DFT results

At the PBE level, Sn₂CuAg₅ in Pm, no. 6 shows a unit cell volume (8 atoms) of 151.2 Å³.